Q: What does PBEsol give for RbCuSe (space group I4/mmm)?
A: The mh* (harmonic average over directions) is 2.222 m_e.

Task: estimate the r²SCAN result for HLaPb (space group Cmcm, orthorhombic).
Answer: nearest-neighbour La–H distance 2.52 Å and shortest Pb–Pb distance 2.98 Å

Task: estimate the r²SCAN+rVV10 result for non-crystalline As24Sb21Ge9Se46 (remark: a learned potential made the glass).
Answer: dens. 4.86 g/cm^3

Task: estimate the r²SCAN result for In8Pd4Y (space group I4/mmm, tetragonal).
Answer: reflectance at a wavelength of 450 nm 57 %, reflectance at a wavelength of 550 nm 60 %, reflectance at a wavelength of 633 nm 60 % and reflectance at a wavelength of 650 nm 61 %

Q: What does r²SCAN+U and HSE06 give for Sr3Cr2HfO9 (space group C2) (remark: signs depend on the cell's orientation)?
A: The piezoelectric constant d34 is -1.6 pC/N and the piezoelectric constant d36 is 2.3 pC/N.

Task: estimate the r²SCAN result for BrNd3S8Si2 (space group C2/c, monoclinic).
Answer: electron effective mass in a direction tilted 3 degrees from the c axis 1.4 m_e, electron effective mass along the b axis 1.7 m_e and effective mass of electrons at an angle of 3° to the normal of the (100) plane 1.9 m_e

Task: estimate the r²SCAN shifted to the HSE06 gap result for Li2Cu2TeO6 (space group C2/m).
Answer: long-wavelength refractive index 1.90, ε∞ 3.62, RI at 589 nm 1.95, double refraction at long wavelengths 0.280, Δn(589 nm) 0.333 and Abbe number 23

Task: estimate the SCAN result for GeLaPRu2 (space group I4mm, tetragonal).
Answer: heat of formation -0.98 eV/atom

Q: What does r²SCAN give for AsGa3N2 (space group Cmc2_1, orthorhombic)?
A: The minimum optical phonon frequency ω_min at the Γ point (imaginary modes negative) is 102.3 1/cm.

Task: estimate the PBEsol result for the (110) face of TiV2 (space group I4/mmm, tetragonal).
Answer: workfunction 4.67 eV

Q: What does r²SCAN give for InLaRh2 (space group P4/mmm, tetragonal)?
A: The intraband plasma frequency is 3.01 eV, the RMS Fermi velocity is 5.53 ×10⁵ m/s, the ρ0λ product is 31.9 ×10⁻¹⁶ Ω m², the smallest intraband plasma frequency is 2.97 eV, the Drude plasma energy (maximum over directions) is 3.03 eV and the product of bulk resistivity and mean free path (ρ0λ) along the optimal axis is 31.3 ×10⁻¹⁶ Ω m².

Q: What does HSE06 give for In3MoO7 (space group P21)?
A: The computed minimum direct band gap is 1.95 eV.

Task: estimate the r²SCAN+rVV10 result for LaCuI (space group P-3m1).
Answer: position of the reflectivity dip 580 nm and reflectance R(λ_dip) 16 %

Task: estimate the AM05 result for Cu substituting for Ni in YNiSi (space group I41md) (1 in 10).
Answer: density of states within about 0.4 eV of the Fermi energy 0.710 states/eV per atom

Task: estimate the r²SCAN result for Ag2Au7Zn2 (space group P-1, triclinic).
Answer: electron occupation of the 4d subshell per silver atom 9.9, EF-referenced center of mass of the occupied Ag 4d partial DOS -4.87 eV, electron occupation of the 5d subshell per gold atom 9.8, EF-referenced center of mass of the occupied Au 5d partial DOS -4.44 eV, electron occupation of the 3d subshell per zinc atom 10 and EF-referenced center of mass of the occupied Zn 3d partial DOS -7.69 eV

Q: What does r²SCAN+rVV10 give for Bi5InLa2 (space group Cmmm, orthorhombic)?
A: The intraband plasma frequency is 4.64 eV, the RMS Fermi velocity is 6.83 ×10⁵ m/s, the ρ0λ product is 16.9 ×10⁻¹⁶ Ω m², the smallest intraband plasma frequency is 4.22 eV, the Drude plasma energy (maximum over directions) is 5.07 eV and the product of bulk resistivity and mean free path (ρ0λ) along the optimal axis is 14.6 ×10⁻¹⁶ Ω m².